{"formula": "zinc-blende ZnS", "xc": "PBEsol", "isotropic shear modulus μ (Hill approximation) [GPa]": 34.54, "aggregate Young's modulus Y (VRH) [GPa]": 90.59, "elastic constant C11 [GPa]": 107.8, "elastic constant C12 [GPa]": 66.06, "elastic constant C44 [GPa]": 48.40, "measured": "shear modulus = 32.3 GPa (sphalerite, isotropic polycrystal average), Young's modulus = 74.5 GPa (zinc blende), C11 = 104.6 GPa (zincblende, 300 K), C12 = 65 GPa (sphalerite, single crystal, 298 K), C44 = 46.3 GPa (zinc blende)"}
{"formula": "YAuO2", "sg": "P63/mmc", "case": "lattice parameters set to YAgO2 values", "xc": "PBEsol", "isotropic shear modulus μ (Hill approximation) [GPa]": 32.92, "aggregate Young's modulus Y (VRH) [GPa]": 90.73, "elastic constant C11 [GPa]": 176.1, "elastic constant C12 [GPa]": 68.79, "elastic constant C13 [GPa]": 94.76}
{"formula": "Al2PN", "sg": "R3m", "xc": "PBEsol", "isotropic shear modulus μ (Hill approximation) [GPa]": 53.09, "aggregate Young's modulus Y (VRH) [GPa]": 137.6, "elastic constant C11 [GPa]": 178.2, "elastic constant C12 [GPa]": 63.48, "elastic constant C13 [GPa]": 69.40, "elastic constant C33 [GPa]": 270.1}
{"formula": "A15 Mo3Ge", "xc": "PBEsol", "isotropic shear modulus μ (Hill approximation) [GPa]": 129.3, "aggregate Young's modulus Y (VRH) [GPa]": 332.5, "elastic constant C11 [GPa]": 471.7, "elastic constant C12 [GPa]": 152.3, "elastic constant C44 [GPa]": 112.2, "VRH Poisson's ratio": 0.286}